DFT results

We ran r²SCAN+rVV10 on Be2 Se3 Zn1 in Cc, monoclinic and found that its total spin moment is 0.00 μB per formula unit. We ran r²SCAN on Os3IrB4 in P-6m2 and found that its total spin moment is 0.00 μB per formula unit. We ran GGA-PBE on Pt1 Sn4 in Ccce, orthorhombic and found that its total spin moment is 0.00 μB per formula unit. We ran r²SCAN0 on F32 Hg7 Rb16 Ti1 in P4/mmm, tetragonal and found that its total spin moment is 0.00 μB per formula unit. When Ba2 Ni1 Zn1 in R3m, rhombohedral is calculated with r²SCAN+rVV10, the total spin moment is 0.00 μB per formula unit. When MgFeCu2N in P4/mmm is calculated with r²SCAN, the total spin moment is 0.00 μB per formula unit. We ran rev-vdW-DF2 on K2 La2 Se3 in R-3m, rhombohedral and found that its total spin moment is 0.00 μB per formula unit. When K2 Si1 Te4 Zn1 in C2, monoclinic is calculated with r²SCAN, the total spin moment is 0.00 μB per formula unit.